[PBEsol+DMFT] ZrV2N (Cmmm, No. 65), at 5 GPa: maximum dynamically screened moment of a d shell in the paramagnetic state = 0.254 μB, max. d-shell μ_inst = 1.838 μB, mass enhancement m*/m = 1.262
[r2SCAN+rVV10] InCl5 (P2/m): DOS effective mass m*_DOS (holes) = 17 m_0, valence band effective density of states Nv at 300 K = 1.7e+21 cm⁻³, energy separation ΔE to the next valence band = 0.00 eV
[r2SCAN meta-GGA] Cd2RhNpO8 (Cmmm, No. 65): density of states effective mass for electrons = 29 m_0, effective density of states at the conduction band edge at 300 K = 3.9e+21 cm⁻³, energy difference from the first conduction band to the next with the same spin = 0.00 eV, valence-band hole effective mass = 1.7 m_0, DOS effective mass m*_DOS (holes) = 2.7 m_0, valence band effective density of states Nv at 300 K = 1.1e+20 cm⁻³
[r2SCAN+U] SrYCoO4 (I4mm): elastic stiffness constant C11 = 363 GPa, elastic stiffness constant C12 = 50.9 GPa, elastic stiffness constant C13 = 93.7 GPa, elastic stiffness constant C33 = 344 GPa, elastic stiffness constant C44 = 95.0 GPa, elastic stiffness constant C66 = 83.0 GPa
[r2SCAN+rVV10] KGe3As3 (Pnma, No. 62): principal EFG component Vzz at the K site = -1.22 ×10²¹ V/m², EFG asymmetry parameter η at the K site = 0.20, absolute value of the nuclear quadrupole coupling constant of potassium = 1.78 MHz, position of the highest-frequency peak in the potassium NQR spectrum = 0.897 MHz
[r2SCAN meta-GGA] A15 Cr3Ir, Cr 2p core electrons, reference: chromium, in space group 229: XPS binding energy referenced to EF = 573.42 eV, core-level shift = -0.84 eV, initial-state component of the XPS chemical shift = -0.72 eV, final-state part of the XPS binding energy shift = -0.11 eV
[r2SCAN meta-GGA] Ca2Au2AsP (P3m1, No. 156) (remark: doubtful): lowest zone-centre optic mode frequency (negative when imaginary) = 36.61 cm-1
[SCAN] Ta4AlC3 (P63/mmc): formation enthalpy = -0.6 eV/atom